Computed values

Within HSE06, DyH6P3O6 (#12) (remark: 4f levels left out) is found to have a calculated single-layer band gap of 6.55 eV.